First-principles data

| Formula | Symmetry | Method | Result |
|---|---|---|---|
| ScV3O9 | C2/c | r²SCAN | dimensionless Fröhlich coupling strength for electrons 3.27; electron-polaron binding energy E_b 268 meV; e⁻ polaron eff. mass 3.7 m_e; mean longitudinal optical phonon energy 78 meV |
| Be2PbSiP4 (114) | I-4 | r²SCAN | surface energy per unit area 0.86 J/m2 |